[r²SCAN+U] PuTl2Cl6 (P2_1/c): magnetic moment per atom = 0.44 μ_B/atom
[HISS] MoKRbCl4Br2 (C2), +2.4% uniaxial strain along [001], other dimensions held: magnetic moment per atom = 0.22 μ_B/atom
[DFT-r2SCAN] Mo4V3Sr3S14F3 (P-6): magnetic moment per atom = 0.00 μ_B/atom
[DFT-r2SCAN] Y2RuO6 (P21/c): magnetic moment per atom = 0.00 μ_B/atom